{"compound": "CdInPS", "space_group": "R3m", "method": "r2SCAN meta-GGA", "lowest zone-center optical phonon frequency (negative if imaginary) [cm^-1]": 48.01, "directionally averaged linear coefficient of thermal expansion (CTE) at room temperature [10⁻⁶/K]": 5.217, "Grüneisen parameter at room temperature": 0.684, "C_p at room temperature [J/(mol K)]": 91.76, "absolute entropy at 298.15 K [J/(mol K)]": 134.72}